{"compound": "C15H18INO", "space_group": "P-1", "method": "r2SCAN+rVV10", "energy above hull [meV/atom]": 158, "cohesive energy [eV/atom]": 4.75, "density [g/cm³]": 1.79, "formation energy with spin-orbit coupling [eV/atom]": -0.121}
{"compound": "Gd6RuCl10", "space_group": "#2", "method": "r2SCAN+rVV10", "energy above hull [meV/atom]": 0.0, "cohesive energy [eV/atom]": 4.87, "density [g/cm³]": 4.91}